compound; symmetry; method; remark; result
monoclinic CuVO2; C2/m; r2SCAN+U; the magnetic order is undecided; magnetic moment 0.00 μB per formula unit
hexagonal Nb2Fe3Si; P63/mmc; r2SCAN; -; magnetic moment 0.00 μB/formula unit